Calculations on rock-salt cobalt(II) oxide (Fm-3m) with revPBE yield a cell volume of 75.76 Å³, a number of atoms in the cell of 8 and a volume per atom of 9.470 Å³.
With r²SCAN, we obtain for Ga2P3N7 (P21212) a cell volume V (24 atoms) of 253.4 Å³ and a volume per atom of 10.56 Å³.
With PET-OMAD-S (machine-learned potential), we obtain for Al7GaP2As6 (Imm2) a cell volume of 711.4 Å³ and a number of atoms in the cell of 32.
Calculations on vacancy-ordered double perovskite rubidium hexachlorotitanate (Fm-3m) with PBE yield a unit-cell volume of 1079 Å³, a number of formula units Z of 4 and a volume per atom of 29.97 Å³.
With PBE, we obtain for InGa4N5 (R3m) a unit-cell volume (hexagonal axes, 30 atoms) of 378.1 Å³ and a volume per atom of 12.60 Å³.
Calculations on Ca4BiSe2Cl (I4/mmm) with SCAN+rVV10 yield a volume of the conventional unit cell of 443.2 Å³, a number of atoms in the cell of 16 and a volume per atom of 27.70 Å³.
Calculations on Ba2H2BrI (P4mm) with HSEsol yield a cell volume V (Z = 1) of 157.6 Å³.
Calculations on SrMg2Cu (Cmcm) with BEEF-vdW yield a unit-cell volume (16 atoms) of 412.0 Å³.
Calculations on C8H28F6N2O4V2 (P-1) with PET-OMat-S+D3(BJ) (machine-learned potential) yield a conventional cell volume of 436.8 Å³, a number of formula units Z of 1 and a volume per atom of 8.736 Å³.
With r²SCAN, we obtain for RbY2Cl7 (Cmmm) a unit-cell volume of 606.6 Å³, a number of atoms in the cell of 20 and a volume per atom of 30.33 Å³.
With MACE-MPA-0 (machine-learned potential), we obtain for Pr2CoZrO6 (Fm-3m) a unit-cell volume (40 atoms) of 521.3 Å³.
Calculations on C3Si2 (Imm2) with GFN1-xTB (tight binding) yield a unit cell volume of 201.2 Å³, a number of formula units Z of 4 and a volume per atom of 10.06 Å³.
With PET-MAD-S 1.6 (machine-learned potential), we obtain for hexagonal molybdenum phosphide a cell volume of 28.84 Å³ and a number of formula units Z of 1.
Calculations on NaMoO2 (C2/m) with HSE06 yield a cell volume V of 174.1 Å³ and a number of formula units Z of 4.
With CHGNet 0.3.0 (machine-learned potential), we obtain for Ag5CuGaSn (Pmm2) a conventional cell volume of 142.4 Å³ and a number of formula units Z of 1.
Calculations on Tl3F5 (Pnma) with r²SCAN yield a unit-cell volume (32 atoms) of 561.3 Å³ and a volume per atom of 17.54 Å³.
Calculations on La2CuFeO6 (R-3) with r²SCAN yield a unit cell volume (hexagonal axes) of 351.6 Å³, a number of formula units Z of 3 and a volume per atom of 11.72 Å³.
Calculations on Mg2Pt2Sn (P-3m1) with PBE yield a conventional cell volume of 98.30 Å³ and a number of atoms in the cell of 5.
Calculations on Li6Mg4O7 (R-3m) with r²SCAN yield a cell volume V (hexagonal axes) of 434.0 Å³ and a number of atoms in the cell of 51.
With PET-MAD-S 1.6+D3(BJ) (machine-learned potential), we obtain for GaAl4As5 (Imm2) a volume of the conventional unit cell of 451.2 Å³ and a number of formula units Z of 2.
Calculations on Sr2MgGa3 (Cm) with r²SCAN yield a unit cell volume (12 atoms) of 303.0 Å³.
Calculations on SrCaW2O8 (I-4) with PBEsol yield a volume of the conventional unit cell of 328.2 Å³ and a number of formula units Z of 2.
Calculations on Hf2PdN (R3m) with PET-OMAD-S (machine-learned potential) yield a unit cell volume (hexagonal axes) of 177.4 Å³ and a number of formula units Z of 3.
Calculations on Ta2SnN (P-3m1) with r²SCAN yield a unit-cell volume of 133.0 Å³ and a number of formula units Z of 2.
Calculations on TiRh2 (Cmmm) with optB88-vdW yield a conventional cell volume (12 atoms) of 174.7 Å³.
With HSE12, we obtain for Mg4HgSTe4 (R3m) a conventional cell volume (hexagonal axes) of 947.6 Å³, a number of formula units Z of 3 and a volume per atom of 31.59 Å³.
Calculations on trigonal Te (P3121) with r²SCAN-L yield a volume of the unit cell (3 atoms) of 110.6 Å³ and a volume per atom of 36.88 Å³.
With PBEsol, we obtain for Ge5Si3 (Amm2) a volume of the conventional unit cell of 346.4 Å³, a number of formula units Z of 2 and a volume per atom of 21.65 Å³.
Calculations on antiperovskite Ti3AlC with PBEsol yield a conventional cell volume of 71.02 Å³ and a number of atoms in the cell of 5.
With r²SCAN+rVV10, we obtain for Pb2Sc7N6 (P63/mmc) a unit-cell volume of 423.6 Å³ and a number of formula units Z of 2.
Calculations on Sc3Pt2 (P-3m1) with r²SCAN yield a volume of the conventional unit cell (5 atoms) of 101.5 Å³ and a volume per atom of 20.29 Å³.
With vdW-DF3-opt2, we obtain for K2Mn(SO4)2·2H2O (P-1) a volume of the unit cell (38 atoms) of 444.2 Å³.